At the HSE06 level, the P<sub>In</sub> defect in cubic In<sub>2</sub>O<sub>3</sub> (site 24d at 0.28 0 0.25) (remark: further charges may be stable) shows a transition level ε(+/2+) measured from the VBM of 2.50 eV, a transition level ε(+/2+) measured down from the CBM of 0.10 eV, a transition level ε(0/+) measured from the VBM of 2.57 eV and a transition level ε(0/+) measured down from the CBM of 0.03 eV.
According to r2SCAN+rVV10 with HSE06 band edges, Sr vacancy in SrLaAsSe in R3m (in the growth that favours it most) has a ΔE<sub>f</sub>(q = -2) with the Fermi energy at the VBM of 3.87 eV.
According to r2SCAN+rVV10, PtSb(10-10) [P6<sub>3</sub>/mmc] on Al(100) [Fm-3m] has an interfacial work of separation of 1.97 J/m^2, a closest atomic contact across the interface of 2.44 Å and an interfacial contact potential of 0.355 eV.
According to r²SCAN, EuLiO<sub>2</sub> in Pnma has an energy above the hull (EAH) of 15 meV atom⁻¹, a cohesion energy of 5.05 eV atom⁻¹ and a D<sub>calc</sub> of 6.04 g/cc.
According to r²SCAN, Nd<sub>2</sub>O<sub>2</sub>CN<sub>2</sub> in P-3m1 (remark: 4f levels left out) has an energy above the hull (EAH) of 0.0 meV atom⁻¹ and a D<sub>calc</sub> of 5.44 g/cc.
According to r2SCAN shifted to the HSE06 gap, cubic antiperovskite Ca<sub>3</sub>AsN has a 589 nm absorption coefficient due to k-conserving transitions of 4.1 per μm and a η<sub>max</sub> of an ideal 0.5 μm thick solar cell (direct transitions only) of 29.8 %.
At the r2SCAN+rVV10 with HSE06 band edges level, HfO<sub>2</sub>(111) [Fm-3m] with a RuP<sub>2</sub>(001) [Pnnm] overlayer shows a VBM of RuP<sub>2</sub> relative to HfO<sub>2</sub> of 3.13 eV and a CBM of RuP<sub>2</sub> relative to HfO<sub>2</sub> of -1.26 eV.
According to PET-OMat-S (machine-learned potential), Ag<sub>2</sub>Sr<sub>2</sub>Ge (100) in C2/c (9.8 Å film) has a γ<sub>surf</sub> of 0.53 J/m^2.
At the r²SCAN level, Sc2IrZn16 in R3m shows a scandium 3d density of states at the Fermi energy per eV per scandium atom of 1.32, an iridium 5d density of states at the Fermi energy per eV per iridium atom of 0.59 and a zinc 3d density of states at the Fermi energy per eV per zinc atom of 0.010.
According to PBEsol, Pb2TiNbO6 in P4/mmm has a DOS within ~0.2 eV of E<sub>F</sub> of 0.242 states/eV per atom.
According to r²SCAN, CrMo<sub>3</sub>C<sub>4</sub> in P-6m2 has a mean atomic volume of 9.8 Å³ per atom.
At the HSE06+SOC level, holes in MgSiAsP in I2<sub>1</sub>2<sub>1</sub>2<sub>1</sub> shows a maximum S²σ/τ at 300 K of 20 ×10¹⁰ W/(m K² s), a maximum S²σ/τ at 600 K of 44 ×10¹⁰ W/(m K² s) and a maximum S²σ/τ at 900 K of 58 ×10¹⁰ W/(m K² s).
At the r²SCAN level, Mo<sub>2</sub>EuKO<sub>8</sub> in P-1 shows a high-frequency edge of the phonon DOS of 973 cm^-1, a highest longitudinal-optic mode frequency at the Brillouin zone centre of 972 cm^-1, a phonon band center of 356 cm^-1, an equivalent Debye temperature for the first phonon frequency moment of 683 K, a largest phonon band gap of 213 cm^-1 and a zero-point vibrational energy (ZPVE) of 66.2 meV atom⁻¹.
At the r2SCAN+rVV10 level, In<sub>2</sub>RaTe<sub>4</sub> in I422 shows an energy above the hull (EAH) of 9 meV atom⁻¹, a cohesion energy of 3.35 eV atom⁻¹, a D<sub>calc</sub> of 5.89 g/cc and a SOC-corrected formation energy of -0.922 eV atom⁻¹.
At the r²SCAN level, Cr<sub>2</sub>GaNaO<sub>8</sub> in C2/m shows a conduction-band density-of-states effective mass of 4.5 m₀, an effective DOS N<sub>c</sub> (T = 300 K) of 2.4e+20 per cm³, an energy separation to the next conduction band of 0.30 eV, a hole effective mass m<sub>p</sub>* of 2.4 m₀, a m<sub>h</sub>* (DOS) of 4.4 m₀ and an effective density of states in the valence band at 300 K of 2.3e+20 per cm³.
According to r2SCAN+rVV10, C<sub>20</sub>H<sub>16</sub>O<sub>2</sub> in P-1 has a mean atomic volume of 8.9 Å³ per atom.
At the r2SCAN+rVV10 level, PmLaTl<sub>2</sub>S<sub>4</sub> in P2/m shows a Tl 6s PDOS per atom integrated over occupied states of 1.9, a band center ε_6s − E<sub>VBM</sub> of occupied Tl states of -4.34 eV, a Tl 6p PDOS per atom integrated over occupied states of 0.9, a La 5d PDOS per atom integrated over occupied states of 1.7, a La 4f PDOS per atom integrated over occupied states of 0.2 and a band center ε_4f − E<sub>VBM</sub> of occupied La states of -1.72 eV.
At the r2SCAN+rVV10 level, Al<sub>2</sub>Y<sub>5</sub>Sb<sub>2</sub> in Cmce shows an Y 4d PDOS per atom integrated over occupied states of 2.0, a band center ε_4d − E<sub>F</sub> of occupied Y states of -2.02 eV, an Al 3p PDOS per atom integrated over occupied states of 2.6, a band center ε_3p − E<sub>F</sub> of occupied Al states of -1.64 eV, a Sb 5s PDOS per atom integrated over occupied states of 1.5 and a band center ε_5s − E<sub>F</sub> of occupied Sb states of -9.68 eV.
At the r2SCAN+SOC level, conduction electrons in triclinic BaAg2GeTe3S in P1 (remark: The undoped crystal's own electrons and holes change the coefficient by 10 μV/K or more up to 10¹⁹ per cm³ at 600 K and up to 10¹⁹ at 900 K, and the second set's often at heavier doping and lower temperature too. Those values hang on the gap, and on giving electrons and holes the same relaxation time. r2SCAN usually makes a gap too narrow. HSE06 gives these bands a gap of 0.65 eV) shows a peak relaxation-time-normalized power factor at 300 K with S at least 100 μV K⁻¹ in absolute value of 2.8 ×10¹⁰ W/(m K² s), a peak relaxation-time-normalized power factor at 600 K with S at least 100 μV K⁻¹ in absolute value of 7.6 ×10¹⁰ W/(m K² s) and a peak relaxation-time-normalized power factor at 900 K with S at least 100 μV K⁻¹ in absolute value of 18 ×10¹⁰ W/(m K² s).
According to r2SCAN+U+rVV10, SnMnKCl<sub>5</sub> in C2/c has a mean Mn spin magnetic moment including the spin polarization it induces of 5 μB.
At the r2SCAN+SOC level, holes in In<sub>2</sub>Te<sub>3</sub> in I4<sub>1</sub>md shows a maximum S²σ/τ at 300 K of 4.2 ×10¹⁰ W/(m K² s), a maximum S²σ/τ at 600 K of 13 ×10¹⁰ W/(m K² s) and a maximum S²σ/τ at 900 K of 21 ×10¹⁰ W/(m K² s).
At the r²SCAN level, Co<sub>5</sub>MoTi<sub>4</sub> in P4/mmm shows a shortest Ti–Co bond length of 2.58 Å and a shortest Mo–Co bond length of 2.60 Å.
According to r²SCAN, Sc4AlN5 in P63/mmc has a mean atomic volume of 10.8 Å³ per atom.
According to r2SCAN+U, CrGaCu<sub>2</sub>O<sub>4</sub> in P-3m1 has an electron effective mass m* of 0.64 m₀.